Calculated properties

Al substituting for Ge at the interface between GeO2 and the Ge(111) substrate, 1.79×10¹⁴ atoms/cm² by r²SCAN (remark: a nearly equal site gives another shift; energies inside the insulator are largely the cost of charging the slab; an idealized interface; this method failed its lab check) => energy relative to the main interface site (in place of Ge, in the interior of Ge) 3.04 eV, energy relative to the main interface site (in place of Ge, in the sixth atomic layer of Ge) 3.01 eV, energy relative to the main interface site (in place of Ge, in the third atomic layer of Ge) 2.90 eV, energy relative to the main interface site (in place of Ge, in the first atomic layer of Ge) 1.83 eV, energy relative to the main interface site (in place of Ge, in the interface) 0.00 eV, energy relative to the main interface site (in place of Ge, in the interior of GeO2) 0.90 eV